r2SCAN meta-GGA gives orthorhombic InAl5As6 in Pmm2, #25 a volume of the conventional unit cell (Z = 1) of 284.4 Å³ and a volume per atom of 23.70 Å³.

r2SCAN+D4 predicts that orthorhombic hypochlorous acid in P212121, #19 has a unit cell volume of 226.9 Å³ and a number of formula units Z of 4.

r2SCAN+rVV10 gives orthorhombic LiZnSnSbO6 in Pnn2, #34 a cell volume (20 atoms) of 222.2 Å³ and a volume per atom of 11.11 Å³.

PET-MAD-S 1.6 (machine-learned potential) gives Ba2PbSn3O9 in P4/mmm a unit cell volume of 208.7 Å³, a number of atoms in the cell of 15 and a volume per atom of 13.91 Å³.

DFT (PBEsol) gives Pb5SiC4 in Cm a unit cell volume (20 atoms) of 441.5 Å³.

PET-OMat-S (machine-learned potential) predicts that cubic TiCo2Ga in Fm-3m, #225 has a cell volume V (Z = 4) of 197.6 Å³.

MACE-MPA-0 (machine-learned potential) predicts that ZnCdSi2Ge2O10 in C2 has a unit-cell volume of 353.3 Å³, a number of atoms in the cell of 32 and a volume per atom of 11.04 Å³.

DFT (PBEsol) predicts that monoclinic Ba4Mg2BiAsSb2 in Pm, #6 has a unit cell volume of 354.1 Å³ and a number of formula units Z of 1.

r2SCAN meta-GGA predicts that tetragonal Sr6AgAl in I4/mmm, #139 has a unit cell volume (16 atoms) of 684.8 Å³.

r2SCAN+rVV10 gives tetragonal LiAlSnS4 in I-4, #82 a unit cell volume of 319.2 Å³, a number of formula units Z of 2 and a volume per atom of 22.80 Å³.

PBE+D3(BJ) gives monoclinic Mo4STe7 in Pm, #6 a conventional cell volume (12 atoms) of 279.1 Å³.

r2SCAN meta-GGA gives monoclinic PbHClF2 in P21/m, #11 a conventional cell volume of 155.0 Å³ and a number of formula units Z of 2.

r2SCAN meta-GGA gives Ba4Ag3In in Pmm2 a cell volume V (Z = 1) of 301.0 Å³.

optB88-vdW predicts that TiTa2Mo in Fm-3m has a conventional cell volume (16 atoms) of 272.3 Å³ and a volume per atom of 17.02 Å³.

r2SCAN meta-GGA predicts that trigonal VSi5C6 in P3m1, #156 has a volume of the conventional unit cell (Z = 1) of 126.7 Å³.

PBE0 gives monoclinic strontium zinc tungstate a unit cell volume (20 atoms) of 250.0 Å³.